PET-OMat-S (machine-learned potential) predicts that Rb2Au2Se3S (Amm2) has a cell volume V of 488.9 Å³ and a number of formula units Z of 2.
DFT-r2SCAN gives Ti3Nb2Ru3 (Cmmm) a cell volume V of 247.0 Å³ and a number of formula units Z of 2.
DFT-r2SCAN gives CsKS (P4/nmm) a cell volume V of 216.7 Å³ and a number of formula units Z of 2.
DFT-r2SCAN gives La3Au5Si2 (P-6m2) a cell volume V (Z = 5) of 1167 Å³.
DFT-PBEsol gives GaB2As3 (P3m1) a cell volume V of 99.08 Å³ and a number of atoms in the cell of 6.
DFT-r2SCAN gives W2Ir2C (P63/mmc) a cell volume V (10 atoms) of 131.2 Å³.
DFT-HSE06 predicts that Sc3Pd2AlGa3 (P-6) has a cell volume V (9 atoms) of 158.0 Å³ and a volume per atom of 17.56 Å³.
DFT-PBEsol predicts that Y2TeS (P63/mmc) has a cell volume V (8 atoms) of 191.1 Å³ and a volume per atom of 23.89 Å³.